| Crystal | Space group | Case | Theory | Remark | Result |
|---|---|---|---|---|---|
| SrCa2SbN | P4/mmm | electrons | r2SCAN + SOC | The undoped crystal's own electrons and holes change the coefficient by 10 μV/K or more up to 10¹⁸ per cm³ at 600 K and up to 10¹⁹ at 900 K, and the second set's often at heavier doping and lower temperature too. Those values hang on the gap, and on giving electrons and holes the same relaxation time. r2SCAN usually makes a gap too narrow. HSE06 gives these bands a gap of 0.87 eV | maximum S²σ/τ at 300 K 5.2 ×10¹⁰ W/(m K² s); maximum S²σ/τ at 600 K 14 ×10¹⁰ W/(m K² s); maximum S²σ/τ at 900 K 25 ×10¹⁰ W/(m K² s) |
| ordered Sn0.25Ge0.75Te | R3m, rhombohedral | hole transport | HSE06 + SOC | - | maximum S²σ/τ at 300 K 11 ×10¹⁰ W/(m K² s); maximum S²σ/τ at 600 K 35 ×10¹⁰ W/(m K² s); maximum S²σ/τ at 900 K 57 ×10¹⁰ W/(m K² s) |
| ZnAgAsO4 | I-4, tetragonal | electron transport | HSE06 + SOC | - | maximum S²σ/τ at 300 K 2.5 ×10¹⁰ W/(m K² s); maximum S²σ/τ at 600 K 7.0 ×10¹⁰ W/(m K² s); maximum S²σ/τ at 900 K 13 ×10¹⁰ W/(m K² s) |
| TaBaO2N | P4/mmm, tetragonal | electron transport | r2SCAN + SOC | The undoped crystal's own electrons and holes change the coefficient by 10 μV/K or more up to 10¹⁹ per cm³ at 900 K, and the second set's often at heavier doping and lower temperature too. Those values hang on the gap, and on giving electrons and holes the same relaxation time. r2SCAN usually makes a gap too narrow. HSE06 gives these bands a gap of 1.43 eV | maximum PF/τ at 300 K with a Seebeck coefficient of at least 100 μV/K in magnitude 6.0 ×10¹⁰ W/(m K² s); maximum PF/τ at 600 K with a Seebeck coefficient of at least 100 μV/K in magnitude 33 ×10¹⁰ W/(m K² s) |
| Ru3Ti2As2 | R3m, rhombohedral | hole transport | HSE06 + SOC | - | maximum PF/τ at 300 K with a Seebeck coefficient of at least 100 μV/K in magnitude 7.8 ×10¹⁰ W/(m K² s) |
| Nb4Li2O11 | C2/m, monoclinic | hole transport | r2SCAN + SOC | The holes are so heavy that they may hop rather than move in bands, which the calculation assumes | maximum S²σ/τ at 300 K 13 ×10¹⁰ W/(m K² s); maximum S²σ/τ at 600 K 15 ×10¹⁰ W/(m K² s); maximum S²σ/τ at 900 K 15 ×10¹⁰ W/(m K² s) |
| MgY4Se7 | Cm, monoclinic | hole transport | r2SCAN + SOC | The undoped crystal's own electrons and holes change the coefficient by 10 μV/K or more up to 10¹⁸ per cm³ at 900 K, and the second set's often at heavier doping and lower temperature too. Those values hang on the gap, and on giving electrons and holes the same relaxation time. r2SCAN usually makes a gap too narrow. HSE06 gives these bands a gap of 1.31 eV | maximum S²σ/τ at 300 K 4.2 ×10¹⁰ W/(m K² s); maximum S²σ/τ at 600 K 11 ×10¹⁰ W/(m K² s); maximum S²σ/τ at 900 K 18 ×10¹⁰ W/(m K² s) |
| Ba2TeF2 | I4/mmm, tetragonal | electron transport | HSE06 + SOC | - | maximum PF/τ at 300 K with a Seebeck coefficient of at least 100 μV/K in magnitude 3.5 ×10¹⁰ W/(m K² s); maximum PF/τ at 600 K with a Seebeck coefficient of at least 100 μV/K in magnitude 12 ×10¹⁰ W/(m K² s); maximum PF/τ at 900 K with a Seebeck coefficient of at least 100 μV/K in magnitude 28 ×10¹⁰ W/(m K² s) |
| Cu2CdSnTe2Se2 | Fmm2 | holes | r2SCAN + SOC | The undoped crystal's own electrons and holes change the coefficient by 10 μV/K or more up to 10¹⁹ per cm³ at 300 K, up to 10²⁰ at 600 K and up to 10²⁰ at 900 K, and the second set's often at heavier doping and lower temperature too. Those values, of which some even have their sign reversed, hang on the overlap, and on giving electrons and holes the same relaxation time. r2SCAN can close a real gap. HSE06 gives these bands a gap of 0.39 eV | maximum PF/τ at 300 K with a Seebeck coefficient of at least 100 μV/K in magnitude 4.1 ×10¹⁰ W/(m K² s); maximum PF/τ at 600 K with a Seebeck coefficient of at least 100 μV/K in magnitude 25 ×10¹⁰ W/(m K² s) |
| InBiSe3 | R3m, rhombohedral | hole transport | HSE06 + SOC | - | maximum S²σ/τ at 300 K 7.4 ×10¹⁰ W/(m K² s); maximum S²σ/τ at 600 K 24 ×10¹⁰ W/(m K² s); maximum S²σ/τ at 900 K 46 ×10¹⁰ W/(m K² s) |
| Cd(N2H5)2(SO4)2 | P-1 | holes | HSE06 + SOC | - | maximum S²σ/τ at 300 K 11 ×10¹⁰ W/(m K² s); maximum S²σ/τ at 600 K 17 ×10¹⁰ W/(m K² s); maximum S²σ/τ at 900 K 19 ×10¹⁰ W/(m K² s) |
| Y4C7 | P21/c | holes | r2SCAN + SOC | The undoped crystal's own electrons and holes change the coefficient by 10 μV/K or more up to 10¹⁹ per cm³ at 300 K, up to 10²⁰ at 600 K and up to 10²⁰ at 900 K, and the second set's often at heavier doping and lower temperature too. Those values, of which some even have their sign reversed, hang on the gap, and on giving electrons and holes the same relaxation time. r2SCAN usually makes a gap too narrow. HSE06 gives these bands a gap of 0.33 eV | maximum S²σ/τ at 300 K 5.4 ×10¹⁰ W/(m K² s); maximum S²σ/τ at 600 K 17 ×10¹⁰ W/(m K² s); maximum S²σ/τ at 900 K 29 ×10¹⁰ W/(m K² s) |
| ScAgBaSe2S | Cmcm, orthorhombic | electron transport | HSE06 + SOC | - | maximum S²σ/τ at 300 K 4.2 ×10¹⁰ W/(m K² s); maximum S²σ/τ at 600 K 13 ×10¹⁰ W/(m K² s); maximum S²σ/τ at 900 K 24 ×10¹⁰ W/(m K² s) |
| PdAg2F6 | P42/mnm, tetragonal | hole transport | r2SCAN + SOC | The undoped crystal's own electrons and holes change the coefficient by 10 μV/K or more up to 10¹⁸ per cm³ at 600 K and up to 10²⁰ at 900 K, and the second set's often at heavier doping and lower temperature too. Those values, of which some even have their sign reversed, hang on the gap, and on giving electrons and holes the same relaxation time. r2SCAN usually makes a gap too narrow; The holes are so heavy that they may hop rather than move in bands, which the calculation assumes | maximum S²σ/τ at 300 K 15 ×10¹⁰ W/(m K² s); maximum S²σ/τ at 600 K 17 ×10¹⁰ W/(m K² s); maximum S²σ/τ at 900 K 18 ×10¹⁰ W/(m K² s) |
| CdZnSi2As4 | I-4 | holes | r2SCAN + SOC | - | maximum PF/τ at 300 K with a Seebeck coefficient of at least 100 μV/K in magnitude 9.5 ×10¹⁰ W/(m K² s); maximum PF/τ at 600 K with a Seebeck coefficient of at least 100 μV/K in magnitude 38 ×10¹⁰ W/(m K² s) |
| BiYTeO6 | P-31c, trigonal | electron transport | r2SCAN + SOC | - | maximum S²σ/τ at 300 K 14 ×10¹⁰ W/(m K² s); maximum S²σ/τ at 600 K 29 ×10¹⁰ W/(m K² s); maximum S²σ/τ at 900 K 34 ×10¹⁰ W/(m K² s) |
| NbPrO4 | C2/c, monoclinic | electron transport | r2SCAN + SOC | - | maximum S²σ/τ at 300 K 16 ×10¹⁰ W/(m K² s); maximum S²σ/τ at 600 K 36 ×10¹⁰ W/(m K² s); maximum S²σ/τ at 900 K 44 ×10¹⁰ W/(m K² s) |
| AgP3O8 | C2/m, monoclinic | electron transport | r2SCAN + SOC | - | maximum S²σ/τ at 300 K 3.2 ×10¹⁰ W/(m K² s); maximum S²σ/τ at 600 K 8.7 ×10¹⁰ W/(m K² s); maximum S²σ/τ at 900 K 16 ×10¹⁰ W/(m K² s) |
| MgBaH4 | Cmcm, orthorhombic | electron transport | HSE06 + SOC | - | maximum S²σ/τ at 300 K 10 ×10¹⁰ W/(m K² s); maximum S²σ/τ at 600 K 29 ×10¹⁰ W/(m K² s); maximum S²σ/τ at 900 K 51 ×10¹⁰ W/(m K² s) |
| TiS2 | P63mc, hexagonal | hole transport | HSE06 + SOC | - | maximum PF/τ at 300 K with a Seebeck coefficient of at least 100 μV/K in magnitude 9.6 ×10¹⁰ W/(m K² s) |
| delafossite CuYO2 | R-3m, rhombohedral | electron transport | r2SCAN + SOC | - | maximum S²σ/τ at 300 K 12 ×10¹⁰ W/(m K² s); maximum S²σ/τ at 600 K 37 ×10¹⁰ W/(m K² s); maximum S²σ/τ at 900 K 66 ×10¹⁰ W/(m K² s) |
| Lu2Ba2O5 | Ima2, orthorhombic | hole transport | r2SCAN + SOC | - | maximum S²σ/τ at 300 K 8.1 ×10¹⁰ W/(m K² s); maximum S²σ/τ at 600 K 24 ×10¹⁰ W/(m K² s); maximum S²σ/τ at 900 K 35 ×10¹⁰ W/(m K² s) |
| ordered LaGa0.5Al0.5O3 | C2/m, monoclinic | hole transport | HSE06 + SOC | - | maximum S²σ/τ at 300 K 48 ×10¹⁰ W/(m K² s); maximum S²σ/τ at 600 K 73 ×10¹⁰ W/(m K² s); maximum S²σ/τ at 900 K 79 ×10¹⁰ W/(m K² s) |
| GeAsS | Pnna, orthorhombic | electron transport | HSE06 + SOC | - | maximum S²σ/τ at 300 K 15 ×10¹⁰ W/(m K² s); maximum S²σ/τ at 600 K 36 ×10¹⁰ W/(m K² s); maximum S²σ/τ at 900 K 47 ×10¹⁰ W/(m K² s) |